Calculations on CsRbSmYS4 in Pmma, orthorhombic with the study of doping limits (r2SCAN, against HSE06's band edges) yield a p-type doping limit above the valence-band top of 0.09 eV and a n-type doping limit below the conduction-band bottom of -0.69 eV.
Calculations on cesium magnesium selenide (Cs2MgSe2) in Ibam, orthorhombic with the study of doping limits (r2SCAN+rVV10, against HSE06's band edges) yield a p-type doping limit above the valence-band top of -0.09 eV and a n-type doping limit below the conduction-band bottom of -0.06 eV.
Calculations on stannic selenide (SnSe2) in P42/nmc, tetragonal with the study of doping limits (r2SCAN+rVV10, against HSE06's band edges) yield a p-type doping limit above the valence-band top of -0.55 eV.
Calculations on InAl3N4 in Pmn21 with the study of doping limits (r2SCAN, against HSE06's band edges) yield a p-type doping limit above the valence-band top of 0.20 eV, a n-type doping limit below the conduction-band bottom of -0.53 eV and a higher doping limit of 0.20 eV.
Calculations on defect chalcopyrite CdAl2Te4 with the study of doping limits (r2SCAN+rVV10, against HSE06's band edges) yield a p-type doping limit above the valence-band top of 0.45 eV, a n-type doping limit below the conduction-band bottom of 0.55 eV and a lower doping limit of 0.45 eV.
Calculations on lead metastannate (PbSnO3) in R-3, rhombohedral with the study of doping limits (r2SCAN+rVV10, against HSE06's band edges) yield a p-type doping limit above the valence-band top of 0.78 eV.